Simulation summary

Q: What does r²SCAN give for AlZnLaGe$_{2}$ [P3m1, trigonal]?
A: The average QTAIM atomic volume of La is 22.9 Å³, the average QTAIM atomic volume of Zn is 17.0 Å³, the average QTAIM atomic volume of Al is 10.0 Å³ and the average QTAIM atomic volume of Ge is 30.8 Å³.